{"compound": "Fe3Si", "space_group": "Fm-3m", "method": "phonons alone in PBEsol, with the spins held in order, at 300 K", "phonon-limited electron mean free path at 300 K [nm]": 4.9}